When τ-Co21V2B6 is calculated with DFT (r2SCAN), the specific heat at 300 K is 0.452 J/(g K) and the electrons part of heat capacity is 17 J/(mol K).

When Ta (P-421m) is calculated with DFT (r2SCAN), the specific heat at 300 K is 0.137 J/(g K) and the electrons part of heat capacity is 0.5 J/(mol K).

When ε1-Cu3Ge (Pmmn) is calculated with DFT (r2SCAN), the specific heat at 300 K is 0.381 J/(g K) and the electrons part of heat capacity is 0.8 J/(mol K).

We ran DFT (r2SCAN) on Hf3Ge2 (P4/mbm) and found that its specific heat at 300 K is 0.180 J/(g K) and its electrons part of heat capacity is 2.0 J/(mol K).

When ZrFeP (Pnma) is calculated with DFT (r2SCAN), the specific heat at 300 K is 0.387 J/(g K) and the electrons part of heat capacity is 0.9 J/(mol K).

We ran DFT (r2SCAN) on rhombohedral IrCa4O6 (R-3c) and found that its specific heat at 300 K is 0.521 J/(g K) and its electrons part of heat capacity is 2 J/(mol K).

When cubic Ti4C3N (Pm-3m) is calculated with DFT (r2SCAN), the specific heat at 300 K is 0.577 J/(g K) and the electrons part of heat capacity is 1.6 J/(mol K).

We ran DFT (r2SCAN) on trigonal Al2CaSi2 (P-3m1) and found that its specific heat at 300 K is 0.742 J/(g K) and its electrons part of heat capacity is 0.5 J/(mol K).

When Zr5Sn3B (P63/mcm) is calculated with DFT (r2SCAN), the specific heat at 300 K is 0.259 J/(g K) and the electrons part of heat capacity is 3.6 J/(mol K).

When hexagonal TaN (P-62m) is calculated with DFT (r2SCAN), the specific heat at 300 K is 0.186 J/(g K) and the electrons part of heat capacity is 0.2 J/(mol K).

We ran DFT (r2SCAN) on LaMn4Al8 (I4/mmm) and found that its specific heat at 300 K is 0.527 J/(g K) and its electrons part of heat capacity is 4 J/(mol K).

We ran DFT (r2SCAN) on B2 AlCo (Pm-3m) and found that its specific heat at 300 K is 0.507 J/(g K) and its electrons part of heat capacity is 0.2 J/(mol K).

We ran r²SCAN+rVV10 on tetragonal BiCa2 (I4/mmm) and found that its specific heat at 300 K is 0.257 J/(g K) and its electrons part of heat capacity is 0.3 J/(mol K).

When hexagonal Mn5Ge3 (P6_3/mcm) is calculated with DFT (r2SCAN), the specific heat at 300 K is 0.395 J/(g K) and the electrons part of heat capacity is 2.4 J/(mol K).

When CsCl-type CoZr is calculated with DFT (r2SCAN), the specific heat at 300 K is 0.323 J/(g K) and the electrons part of heat capacity is 0.8 J/(mol K).

We ran DFT (r2SCAN) on eta2-AlCu (C2/m) and found that its specific heat at 300 K is 0.515 J/(g K) and its electrons part of heat capacity is 0.2 J/(mol K).